Computed values

Within PBEsol, tetragonal CeSiO4 (cerium(IV) silicate) (I41/amd) is found to have a volume of the conventional unit cell of 303.0 Å³ and a number of formula units Z of 4.
Within MACE-MPA-0 (machine-learned potential), tetragonal Pt3Mn (P4/mmm) (remark: not the ground state) is found to have a volume of the conventional unit cell (Z = 1) of 60.66 Å³.
Within HSE06, cubic FeLaSr2O6 (Fm-3m) (remark: not the ground state) is found to have a unit-cell volume of 561.5 Å³ and a number of atoms in the cell of 40.
Within r2SCAN, hexagonal Hg3BiSe4I (P63mc) is found to have a conventional cell volume (18 atoms) of 562.9 Å³.
wurtzite cadmium telluride was studied in PBE+D3, where its cell volume V (Z = 2) equals 137.6 Å³ and its volume per atom equals 34.40 Å³.
tetragonal Al4InRh5 (P4/mmm) was studied in r2SCAN, where its volume of the unit cell (10 atoms) equals 138.7 Å³ and its volume per atom equals 13.87 Å³.
CsEuTe2 (P63/mmc) was studied in PET-OMat-S (machine-learned potential), where its unit cell volume (8 atoms) equals 344.4 Å³.
Within PBE, rock-salt titanium mononitride is found to have a volume of the unit cell of 76.61 Å³ and a number of formula units Z of 4.
Within PET-OMAD-S (machine-learned potential), rhombohedral Al3Ga4P6As (R3m) is found to have a volume of the unit cell (hexagonal axes, Z = 3) of 865.3 Å³ and a volume per atom of 20.60 Å³.
Within PBEsol, orthorhombic La5Sb4As (Immm) is found to have a unit cell volume of 650.8 Å³, a number of formula units Z of 2 and a volume per atom of 32.54 Å³.
Within SevenNet-0 (machine-learned potential), rhombohedral Hf7Cd2O16 (R-3) is found to have a unit-cell volume (hexagonal axes, 75 atoms) of 932.9 Å³.
Within r2SCAN+rVV10, tetragonal Zn2La4O (I4/mmm) is found to have a unit-cell volume of 372.0 Å³ and a number of atoms in the cell of 14.